First-principles data

| crystal | symmetry | case | method | remark | result |
|---|---|---|---|---|---|
| Bi2Se3O10 | C2/c, monoclinic | C(O) defect, site 8f at 0.02 0.23 0.93, in equilibrium with the phases into which the crystal would decompose | r2SCAN with HSE06 band edges | further charges may be stable | defect formation energy ΔHD,q (q = +2, EF = EV) 1.19 eV; defect formation energy ΔHD,q (q = +1, EF = EV) 4.02 eV; defect formation energy ΔHD,q (q = 0, EF = EV) 6.34 eV |
| V2Te2O9 | P21/c, monoclinic | O(i) defect, in the growth that favours it most | r2SCAN with HSE06 band edges | further charges may be stable | defect formation energy ΔHD,q (q = -2, EF = EV) 7.13 eV |
| BaAl2Te4 | P4/nbm | Al vacancy, site 2d at 0.75 0.25 0.5, in the growth that favours it most | r2SCAN+rVV10 with HSE06 band edges | - | defect formation energy ΔHD,q (q = +1, EF = EV) 1.28 eV; defect formation energy ΔHD,q (q = 0, EF = EV) 2.08 eV; defect formation energy ΔHD,q (q = -1, EF = EV) 3.19 eV; defect formation energy ΔHD,q (q = -2, EF = EV) 4.40 eV; defect formation energy ΔHD,q (q = -3, EF = EV) 6.32 eV |
| w-BN | P63mc, hexagonal | Si(B) defect, in the growth that favours it most | r2SCAN with HSE06 band edges | - | defect formation energy ΔHD,q (q = +1, EF = EV) -0.27 eV |